Computed values

Formula & Space group & System & Method & Result \\
\hline
tetragonal Mn7AuN2 & P4/mmm & - & r²SCAN & bulk elastic modulus 138 GPa \\
Ba$_2$AlSbSe$_5$ & Cmc2$_1$ & - & r²SCAN and r²SCAN+rVV10 & largest linear electro-optic coefficient 63.2 pm/V; max. electro-optic FOM (n³r) 1222 pm/V; maximum n³r/ε with ε along the applied field 12.5 pm/V \\
hexagonal lanthanum oxide & - & point defect As$_\text{i}$ & DD-RSH-CAM & (5+/3+) defect level above the top of the valence band 2.10 eV; (5+/3+) defect level below the bottom of the conduction band 4.20 eV; (3+/−) defect level above the top of the valence band 3.65 eV; (3+/−) defect level below the bottom of the conduction band 2.64 eV; (−/3−) defect level above the top of the valence band 4.25 eV; (−/3−) defect level below the bottom of the conduction band 2.04 eV \\
ThOs$_2$P$_2$ & Pnma & temperature: 300 & Boltzmann equation in r²SCAN & directionally averaged lattice contribution to the thermal conductivity at 300 K (DFT, r2SCAN) 9.9 W/(m K); κ$_{lat}$ along the lowest-conductivity axis (T = 300 K, BTE, r²SCAN) 8.53 W/(m K); κ$_{ph}$ anisotropy ratio (max/min, 300 K, r2SCAN-BTE) 1.42; average relative linewidth ⟨Γ/ω⟩ at 300 K from the r2SCAN phonon Boltzmann equation 0.66 %; fraction of the phonon thermal conductivity carried by interband tunneling at 300 K (r2SCAN BTE) 1.39 % \\
RbZn(SO4)Cl & P21/c & - & r²SCAN & elastic constant C$_{44}$ 15.1 GPa; elastic constant C$_{55}$ 8.5 GPa; elastic constant C$_{66}$ 14.1 GPa; elastic constant C$_{15}$ 1.9 GPa; elastic constant C$_{25}$ 1.8 GPa; elastic constant C$_{35}$ 7.1 GPa \\
Bi4Ti3O12 & Cc & - & r²SCAN & largest squared electromechanical coupling factor for thickness-shear vibration 49.2 %; maximum e$_{31}$,f 5.64 C/m2; largest energy harvesting figure of merit e$_{31}$,f²/ε 21.9 GPa \\
Ta2Ga & I4/mcm & - & r²SCAN & density of states at the Fermi level 0.46 per eV per atom \\
NaSc3Cl8 & R-3m & - & r²SCAN+rVV10 & first-neighbor distance r(Sc–Cl) 2.54 Å; first-neighbor distance r(Na–Cl) 2.66 Å \\